Simulation summary

Sr2PdO3 [Immm, #71], hole transport / HSE06 with spin–orbit coupling / thermopower at 900 K for a doping level of 1e+18 cm⁻³: 814 μV K⁻¹ / thermopower at 900 K for a doping level of 1e+19 cm⁻³: 616 μV K⁻¹ / thermopower at 900 K for a doping level of 1e+20 cm⁻³: 417 μV K⁻¹ / thermopower at 900 K for a doping level of 1e+21 cm⁻³: 219 μV K⁻¹
Sc3Zr3In [P63/m] / DFT-r2SCAN / volume dependence of the magnetic moment, ∂ln m/∂ln V: 2.24 / bulk modulus of elasticity: 74.2 GPa